PdSi64 (#215) by r²SCAN => mean Pd Bader volume 17.3 Å3, mean Si Bader volume 20.0 Å3